TiPtNi2Si4 (space group Pm) / DFT-r2SCAN / shortest distance from Si to its first shell of neighbours 2.283 Å / longest distance from Si to its first shell of neighbours 2.647 Å